Computed values

Calculations on Ge2As2Te5 in P-3m1 with rev-vdW-DF2 yield a conventional cell volume of 248.7 Å³, a number of formula units Z of 1 and a volume per atom of 27.63 Å³.
Calculations on Ba7Bi8O24 in #155 with r2SCAN+rVV10 yield a cell volume V (hexagonal axes, Z = 3) of 1914 Å³.
Calculations on InN4Sc2Y in #99 with PBEsol yield a unit cell volume of 99.24 Å³, a number of formula units Z of 1 and a volume per atom of 12.40 Å³.
With MACE-MPA-0 (machine-learned potential), we obtain for MgO3Ru in #182 a volume of the conventional unit cell (Z = 2) of 113.7 Å³.